DFT results

Within r2SCAN+rVV10, harmonic, In₈W₇Se₁₅S₇ in R3 is found to have a lowest optical phonon frequency ω_opt(Γ) in r2SCAN (< 0 if imaginary) of 8 cm⁻¹, a max. phonon frequency at q = 0 (r2SCAN, without NAC) of 426 cm⁻¹, a r2SCAN minimum phonon frequency ω_min over cell-doubling modes (< 0 if imaginary) of 5 cm⁻¹, a largest-magnitude imaginary frequency in the r2SCAN phonon spectrum (shown as negative, 0 if none) of 0 cm⁻¹, an ω_max (r2SCAN) of 426 cm⁻¹ and a r²SCAN mean phonon frequency of 190 cm⁻¹.